DFT results

## amorphous SiO2/HfO2 with a mixed-oxide dipole layer (75% Te, 25% Mo)
DFT (r2SCAN) results
remark: a learned potential made the glass
excess energy per cation over the crystalline oxide: -0.279 eV